DFT results

| formula | symmetry | theory | result |
|---|---|---|---|
| magnesium germanium nitride | I-42d | r2SCAN | volume of the conventional unit cell 187.5 Å³; number of atoms in the cell 16; volume per atom 11.72 Å³ |
| As$_4$O$_2$Se$_3$S | P1 | HSE06+D3(BJ) | volume of the conventional unit cell (10 atoms) 205.2 Å³ |